{"compound": "ScMn3Pt4", "space_group": "Pmma", "method": "DFT-r2SCAN", "unit-cell volume [Å³]": 248.2, "number of formula units Z": 2}
{"compound": "TlNiMg4", "space_group": "I422", "method": "r2SCAN+rVV10", "volume of the unit cell [Å³]": 239.1, "number of formula units Z": 2}
{"compound": "YLiCs2Cl6", "space_group": "I4/mmm", "method": "DFT-r2SCAN", "unit-cell volume (Z = 2) [Å³]": 577.6}
{"compound": "perovskite TaCeN3", "space_group": "Pnma", "method": "DFT-PBE", "volume of the conventional unit cell [Å³]": 256.2, "number of atoms in the cell": 20}
{"compound": "NpTe", "space_group": "Fm-3m", "method": "DFT (LDA)", "volume of the conventional unit cell [Å³]": 218.9, "number of formula units Z": 4}
{"compound": "OsKO3", "space_group": "P63/mmc", "method": "DFT-r2SCAN", "unit cell volume [Å³]": 266.4, "number of formula units Z": 4, "volume per atom [Å³]": 13.32}
{"compound": "ordered InP0.5Sb0.5", "space_group": "R3m", "method": "CHGNet 0.3.0 (machine-learned potential)", "unit cell volume (hexagonal axes, 12 atoms) [Å³]": 368.2}
{"compound": "Pd3CdO4", "space_group": "Pm-3n", "method": "DFT-r2SCAN", "volume of the unit cell (Z = 2) [Å³]": 190.9, "volume per atom [Å³]": 11.93}
{"compound": "In3P2N", "space_group": "Imm2", "method": "optB88-vdW", "unit cell volume (Z = 2) [Å³]": 276.2}
{"compound": "Ni5Au2Rh4", "space_group": "P-1", "method": "DFT-HSE06", "remark": "doubtful: the cell isn't fully relaxed", "unit cell volume (Z = 1) [Å³]": 151.0}
{"compound": "W6Ta8TlSi14N35", "space_group": "P-6", "method": "DFT-r2SCAN", "unit cell volume (Z = 1) [Å³]": 784.0}
{"compound": "LaP", "space_group": "P63/mmc", "method": "DFT-r2SCAN", "unit cell volume [Å³]": 675.1, "number of formula units Z": 12}
{"compound": "wurtzite CdTe", "method": "DFT-PBEsol", "unit cell volume (4 atoms) [Å³]": 135.5, "volume per atom [Å³]": 33.87}
{"compound": "NbHfY2Si2", "space_group": "P-4m2", "method": "PET-OMat-S (machine-learned potential)", "volume of the conventional unit cell (Z = 1) [Å³]": 129.8}
{"compound": "Cu4CdMg", "space_group": "I-4m2", "method": "DFT-r2SCAN", "conventional cell volume [Å³]": 169.9, "number of formula units Z": 2}
{"compound": "CdMg2TeSe2", "space_group": "Cmc21", "method": "DFT-r2SCAN", "unit-cell volume [Å³]": 701.5, "number of formula units Z": 4, "volume per atom [Å³]": 29.23}
{"compound": "Nb2Al2Pb3BaO12", "space_group": "I4mm", "method": "SevenNet-0 (machine-learned potential)", "volume of the unit cell (Z = 2) [Å³]": 513.7}
{"compound": "Y3Sc4Te", "space_group": "Cmmm", "method": "DFT-r2SCAN", "unit cell volume (Z = 2) [Å³]": 477.3, "volume per atom [Å³]": 29.83}
{"compound": "RhTe", "space_group": "P-3m1", "method": "r2SCAN+D4", "unit-cell volume (12 atoms) [Å³]": 295.3}
{"compound": "MgRh2Al3", "space_group": "Cmcm", "method": "DFT-r2SCAN", "volume of the unit cell (24 atoms) [Å³]": 416.9, "volume per atom [Å³]": 17.37}
{"compound": "Zn3CdTe4", "space_group": "P3m1", "method": "DFT-PBEsol", "cell volume V [Å³]": 235.2, "number of formula units Z": 1, "volume per atom [Å³]": 29.40}
{"compound": "C16F8I2", "space_group": "P21/c", "method": "r2SCAN+D3(BJ)-ATM", "unit cell volume [Å³]": 785.3, "number of atoms in the cell": 52, "volume per atom [Å³]": 15.10}
{"compound": "MgCu2SiS2Te2", "space_group": "Fmm2", "method": "DFT-PBEsol", "cell volume V [Å³]": 710.8, "number of formula units Z": 4}
{"compound": "KHf2PbO6", "space_group": "C2/c", "method": "MACE-MPA-0 (machine-learned potential)", "unit cell volume (Z = 4) [Å³]": 722.7, "volume per atom [Å³]": 18.07}
{"compound": "HfZrCa2O6", "space_group": "Fm-3m", "method": "MACE-MPA-0 (machine-learned potential)", "conventional cell volume (40 atoms) [Å³]": 564.3}
{"compound": "PtRhLa", "space_group": "Imma", "method": "DFT-PBEsol", "cell volume V (12 atoms) [Å³]": 224.7}
{"compound": "CF4", "space_group": "C2/c", "method": "rVV10", "volume of the conventional unit cell [Å³]": 251.2, "number of atoms in the cell": 20, "volume per atom [Å³]": 12.56}
{"compound": "TbBa2SbO6", "space_group": "Fm-3m", "method": "DFT-r2SCAN", "cell volume V [Å³]": 606.3, "number of formula units Z": 4}
{"compound": "In6Ni3La", "space_group": "Pmmn", "method": "DFT-r2SCAN", "cell volume V (Z = 2) [Å³]": 402.2}
{"compound": "ordered W0.5Mo0.5O3", "space_group": "Pmm2", "method": "PET-MAD-S 1.6 (machine-learned potential)", "conventional cell volume (8 atoms) [Å³]": 112.7, "volume per atom [Å³]": 14.09}
{"compound": "SnPtSeS2", "space_group": "C2/m", "method": "optB88-vdW", "unit cell volume (Z = 4) [Å³]": 510.8, "volume per atom [Å³]": 25.54}
{"compound": "RuCaO4", "space_group": "Pbcn", "method": "DFT-r2SCAN", "cell volume [Å³]": 315.6, "number of atoms in the cell": 24}